First-principles data

We ran HSE06 on NbO(AsO4) in #33 and found that its calculated minimum direct band gap is 4.43 eV and its calculated SOC-corrected band gap is 4.38 eV.
We ran r²SCAN on the (001) surface of Ni2Ge in Pnma (ending in Ni over Ge) and found that its E_vac − EF is 4.5 eV.
When La on Ca's site in petedunnite (CaZnSi2O6) in C2/c is calculated with r2SCAN with HSE06 band edges (remark: further charges may be stable), the unpaired-spin count for q = +1 is 0.00 and the unpaired-spin count for q = 0 is 1.
We ran r2SCAN+SOC on HfTa5C6 in #164 and found that its average DOS within approximately ±0.4 eV of the Fermi level is 0.287 states/eV per atom.
When Y2C3N6 in #12 is calculated with optB88-vdW, the calculated band-gap energy is 2.4 eV.
We ran r2SCAN+rVV10 on Sr5Mg2Sb5F in #63 and found that its modulus of rigidity is 26.9 GPa, its Young's modulus is 66.2 GPa, its Poisson ratio is 0.23, its ρ_calc is 4.73 g/cm3, its bulk modulus (K) is 40.5 GPa and its universal anisotropy index A^U is 0.21.
When CH3EuO7S in P43 is calculated with r2SCAN+rVV10, the calculated minimum direct band gap is 0.44 eV.
We ran HSE06 on a Br substitutional on N in a-Si3N4 (averaged over sites) (remark: this method failed its lab check in oxides; a learned potential made the glass; the carrier often lies away from the defect) and found that its (2+/+) double donor level above the valence band is 2.15 eV, its (2+/+) double donor level below the conduction band is 2.06 eV, its (+/0) donor level above the valence band is 1.89 eV and its (+/0) donor level below the conduction band is 2.32 eV.
We ran r²SCAN on La3Y3Zn3Mg2Al in #44 (remark: without LO-TO splitting) and found that its top zone-centre optical mode is 226 cm^-1.
When SrY2Pd3 in P4/mmm is calculated with r²SCAN, the electronic density of states at the Fermi level N(EF) is 0.56 per eV per atom.
When NH4B3O5 in #15 is calculated with r²SCAN, the per-axis rms displacement of N atoms from equilibrium at 298 K is 0.117 Å, the per-axis rms displacement of H atoms from equilibrium at 298 K is 0.186 Å, the per-axis rms displacement of B atoms from equilibrium at 298 K is 0.075 Å and the per-axis rms displacement of O atoms from equilibrium at 298 K is 0.086 Å.
We ran r2SCAN+rVV10 on Cs2Sc2PaTe6 in C2/m and found that its energy above the convex hull is 7 meV/atom, its cohesive energy per atom is 4.27 eV/atom, its ρ_calc is 5.17 g/cm3 and its formation energy with SOC is -1.371 eV/atom.
When Mg2AgO6Br in #146 is calculated with PBEsol+D3(BJ), the average DOS within approximately ±0.2 eV of the Fermi level is 0.894 states/eV per atom.
We ran r2SCAN+U on CsNp2F8 in #12 and found that its Fermi-level DOS projected onto Np 6d orbitals (per eV per Np atom) is 0.036, its Fermi-level DOS projected onto Np 5f orbitals (per eV per Np atom) is 3.96 and its Fermi-level DOS projected onto F 2p orbitals (per eV per F atom) is 0.050.
We ran r²SCAN on CaInGe in #12 and found that its ħω_p is 3.48 eV, its Fermi-surface rms average of vF is 7.06 ×10⁵ m/s, its ρ0 × λ is 31.3 ×10⁻¹⁶ Ω m², its minimum plasma frequency is 2.31 eV, its largest principal value of ωp is 4.81 eV and its figure of merit ρλ along the optimal transport axis is 18.0 ×10⁻¹⁶ Ω m².
We ran r²SCAN on ScPd4Cu in Cmmm and found that its formation energy from the elements is -0.6 eV/atom.
When PtTeBr2 in #11 is calculated with rVV10, the minimum optical phonon frequency ω_min at the Γ point (imaginary modes negative) is 35.02 cm^-1.
When Ni2RhAu in #123 is calculated with r2SCAN + SOC, the Ni orbital moment for magnetization along the c axis is 0.052 μ_B and the orbital magnetic moment of nickel with spins along the a axis is 0.044 μ_B.
When LiTlZrSe3 in #11 is calculated with HSE06, the calculated minimum direct band gap is 1.40 eV, the calculated SOC-corrected band gap is 1.32 eV and the calculated direct band gap with SOC is 1.35 eV.
When BaNi3(CO3)4 in #155 is calculated with r2SCAN+U, the Ni quadrupolar coupling constant CQ (absolute value) is 5.79 MHz and the max. NQR freq. (Ni) is 2.90 MHz.
We ran r2SCAN+U on the (01-18) calcite-type vanadium(III) borate surface in #167 (terminated by O over VBO) and found that its local magnetic moment of the topmost V atoms is 1.49 μ_B.
When Te (tellurium) in #15 is calculated with r2SCAN+D3(BJ), the me* is 0.61 m_0. In the lab, Te (P3121) shows an electron mass of 0.08 m_e (density-of-states).
We ran PBEsol on Hf6NbCr2In3 in #65 and found that its compression modulus is 126 GPa.
We ran r²SCAN on Bi2O2(SO4) in #15 and found that its vibrational frequency with the highest IR intensity is 1067 cm^-1, its IR intensity of the most intense mode is 1522 km/mol, its total infrared absorption intensity is 9419 km/mol and its highest polar LO phonon frequency is 1178 cm^-1.